Calculated properties

Q: What does r2SCAN+rVV10 give for IMnSbTe2 [C2/m]?
A: The mean Bader basin volume (Mn) is 13.8 Å³, the mean Bader basin volume (Sb) is 27.6 Å³, the mean Bader basin volume (Te) is 36.0 Å³ and the mean Bader basin volume (I) is 44.0 Å³.

Task: estimate the r2SCAN+rVV10 result for amorphous C46Si35B11N8 at 2.866 g/cm³ (remark: a learned potential made the glass; this method failed its lab check; its conductivities tend to be low).
Answer: Allen-Feldman thermal conductivity (100 K) 0.526 W/(m K), Allen-Feldman thermal conductivity (150 K) 0.866 W/(m K), Allen-Feldman thermal conductivity (200 K) 1.12 W/(m K), Allen-Feldman thermal conductivity (250 K) 1.30 W/(m K), Allen-Feldman thermal conductivity (400 K) 1.59 W/(m K) and Allen-Feldman thermal conductivity (500 K) 1.68 W/(m K)

Q: What does GGA-PBEsol give for pentamagnesium digallide [C2/c]?
A: The shortest distance between two atoms is 2.767 Å.

Q: What does r²SCAN give for Al4Eu2Ge2Rh [I4/mmm]?
A: The field gradient Vzz (Eu) is 3.87 ×10²¹ V/m², the field gradient's asymmetry (Eu) is 0.00, the quadrupole coupling size (Eu) is 84.5 MHz, the highest NQR line (Eu) is 25.4 MHz, the field gradient Vzz (Rh) is -2.02 ×10²¹ V/m² and the field gradient's asymmetry (Rh) is 0.00.

Task: estimate the r2SCAN+rVV10 shifted to the HSE06 gap result for As2Ba5OS [Cmc2_1].
Answer: theoretical onset above band gap 0.04 eV, onset of direct absorption at 10 per μm 2.36 eV, direct absorption at 589 nm 4.8 per μm and efficiency of an ideal solar cell 0.5 μm thick by direct absorption 30.4 %

Task: estimate the r2SCAN+rVV10 with HSE06 band edges result for I-42d MgSiAs2(101) on I-42d CdSiAs2(101), fit 3 (remark: not checked against measurements).
Answer: valence offset (film less substrate) -0.39 eV and conduction offset (film less substrate) -0.09 eV

Task: estimate the GGA-PBE result for rock salt zirconium carbide [Fm-3m].
Answer: energy of formation -0.86 eV/atom
Measurements on it find a formation enthalpy of -192 kJ/mol.

Q: What does DD-r2SCANH give for CdS3Te2Zn4 [Imm2]?
A: The theoretical band gap is 1.94 eV.